First-principles data

crystal; space group; functional; remark; result
LuYBr6; Amm2; r²SCAN+rVV10; -; "volume of the conventional unit cell 447.0 Å³; number of atoms in the cell 16"
Sr2ScO4; I4/mmm, no. 139; HSE12s; -; "volume of the conventional unit cell 208.2 Å³; number of formula units Z 2; volume per atom 14.87 Å³"
C6H7N3O; C2/c, no. 15; r²SCAN+rVV10; -; "volume of the conventional unit cell (136 atoms) 1175 Å³; volume per atom 8.640 Å³"
Pu3O5N; C2/c, no. 15; r²SCAN+U; -; volume of the conventional unit cell (Z = 4) 469.4 Å³
MgDy2Ni2; P4/mbm; GGA-PBE; -; "volume of the conventional unit cell 200.1 Å³; number of atoms in the cell 10"
stoppaniite (Be3Fe2Si6O18); -; r²SCAN+U; -; "volume of the conventional unit cell 705.9 Å³; number of atoms in the cell 58; volume per atom 12.17 Å³"
Ba2ZrMnO6; Fm-3m, no. 225; GGA-PBEsol; not the ground state; "volume of the conventional unit cell 515.5 Å³; number of atoms in the cell 40"
TaRh3Ge3; P63/mmc, no. 194; r²SCAN; -; "volume of the conventional unit cell 228.6 Å³; number of formula units Z 2"